Calculated properties

## silver niobium oxide (AgNb3O8) (space group Ibam), native oxygen interstitial
HSE results
(0/+1) CTL above the VBM: 0.75 eV
donor ionization energy (0/+1): 2.29 eV
(−2/0) CTL above the VBM: 1.83 eV
(−2/0) CTL below the CBM: 1.21 eV

## F4MoO2Rb2 (space group Ama2), missing oxygen atom
HSE results
remark: further charges may be stable
(+1/+2) CTL above the VBM: 1.30 eV
(+1/+2) CTL below the CBM: 3.81 eV